DFT-PBEsol predicts that Cr substituting for Al in NiAs-type AlP [P63/mmc] (1 in 18) has a ΔE_sub of 0.33 eV. MACE-MPA-0 (machine-learned potential) predicts that manganese on the rhodium site in L12 VRh₃ (1 in 24) has a ΔE_sub of 0.21 eV. BEEF-vdW gives tellurium on the copper site in infinite-layer CaCuO₂ (1 in 8) a ΔE_sub of 0.41 eV. optB88-vdW predicts that cesium on the barium site in monoclinic Ba₂BiTaO₆ (1 in 6) (remark: doubtful: it includes the strain energy of another functional's geometry) has a ΔE_sub of 3.77 eV. PET-OMat-S (machine-learned potential) predicts that molybdenum on the tungsten site in WAl₅ [P6₃22] (1 in 6) has a ΔE_sub of -0.51 eV. DFT-PBEsol gives Mn substituting for Ir in La2IrGe3 [Fmmm] (1 in 4) a ΔE_sub of 1.50 eV. DFT-r2SCAN predicts that arsenic on the tellurium site in CuAlSTe [Cc] (1 in 10) has a ΔE_sub of 0.81 eV. DFT-PBEsol predicts that molybdenum on the niobium site in Ta₂NbCN₂ [P3m1] (1 in 4) has a ΔE_sub of 0.38 eV.